First-principles data

| crystal | symmetry | theory | result | measured |
|---|---|---|---|---|
| Ti5Ta2Co2Zn | P4/mbm | r²SCAN | energy above hull (E_hull) 102 meV per atom; atomisation energy per atom 5.15 eV per atom; DOS(EF) 0.70 per eV per atom; band value of the electronic specific heat coefficient 16.6 mJ/(mol K²); calculated density 8.34 g/cm³; SOC-corrected formation energy -0.123 eV per atom | - |
| L21 ScCu2In | - | r²SCAN | energy above hull (E_hull) 9 meV per atom; atomisation energy per atom 3.91 eV per atom; DOS(EF) 0.36 per eV per atom; band value of the electronic specific heat coefficient 3.36 mJ/(mol K²); calculated density 7.40 g/cm³ | - |
| La5Fe3Ga2 | I213 | r²SCAN | energy above hull (E_hull) 236 meV per atom; atomisation energy per atom 4.00 eV per atom; DOS(EF) 0.75 per eV per atom; band value of the electronic specific heat coefficient 17.6 mJ/(mol K²); calculated density 6.83 g/cm³ | - |
| Hf3Pd2Al3 | P-62m | PBEsol+DMFT | electronic specific heat coefficient Cel/T 11.112 mJ/(mol K²) | - |
| MnSn2I6 | P-31m | r²SCAN+U+rVV10 | CV at 50 K 149.4 J/(mol K); CV at 100 K 199.8 J/(mol K); CV at 200 K 217.8 J/(mol K); CV at 298 K 221.4 J/(mol K); CV at 600 K 224.1 J/(mol K); CV at 1000 K 224.1 J/(mol K) | - |
| CoPd5Cu6 | Immm | r²SCAN | energy above hull (E_hull) 39 meV per atom; atomisation energy per atom 4.12 eV per atom; DOS(EF) 0.28 per eV per atom; band value of the electronic specific heat coefficient 8.0 mJ/(mol K²); calculated density 10.35 g/cm³ | - |
| bismuth trioxide (Bi2O3) | P21/c | a learned potential, harmonic, at constant volume, without any electrons' part, on a structure that the potential relaxed and DFT didn't | harmonic phonon heat capacity at 298 K calculated with a machine-learned potential 108.0 J/(mol K) | Bi2O3 (monoclinic, P21/c): heat capacity 113.5 J/(mol K) (298 K) |
| Cs4HF3 | Pm-3m | r²SCAN+rVV10 | CV at 50 K 100.0 J/(mol K); CV at 100 K 144.8 J/(mol K); CV at 200 K 171.2 J/(mol K); CV at 298 K 182.4 J/(mol K); CV at 600 K 193.6 J/(mol K); CV at 1000 K 197.6 J/(mol K) | - |